DFT results

WNi2Pt2 (space group C2/m); HSE06; volume of the unit cell 132.7 Å³; number of atoms in the cell 10
Pd2V8O15 (space group C2/c); r2SCAN; volume of the unit cell 1025 Å³; number of formula units Z 4
Al1 As5 Ga2 In2 (space group Imm2, no. 44); LDA; volume of the unit cell 484.9 Å³; number of atoms in the cell 20
Ga2 Ni12 Ta1 W1 (space group I4/mmm, no. 139); PBEsol; volume of the unit cell (Z = 2) 363.0 Å³; volume per atom 11.34 Å³
Cs1 Ho1 Te3 Zn1 (space group Cmcm, no. 63); optB86b-vdW; volume of the unit cell (24 atoms) 841.7 Å³
K1 Li1 S3 Zr1 (space group Cmcm, no. 63); PBE; volume of the unit cell (Z = 4) 539.7 Å³; volume per atom 22.49 Å³
Nb2PbC (space group P63/mmc); r2SCAN+rVV10; volume of the unit cell 131.1 Å³; number of atoms in the cell 8
Co1 Mn1 Se3 (space group Pmn21, no. 31); r2SCAN+rVV10; volume of the unit cell 1458 Å³; number of formula units Z 16
Ag1 Ga1 Pt2 (space group Fmmm, no. 69); HSE06; volume of the unit cell (16 atoms) 245.5 Å³; volume per atom 15.34 Å³
RbBiF6 (space group R-3); r2SCAN+SOC; volume of the unit cell (hexagonal axes) 401.4 Å³; number of formula units Z 3
Ta4GeSi (space group I422); r2SCAN+rVV10; volume of the unit cell 195.7 Å³; number of atoms in the cell 12
Ga4As3Sb (space group P-4m2); MS-B86bl; volume of the unit cell 198.8 Å³; number of atoms in the cell 8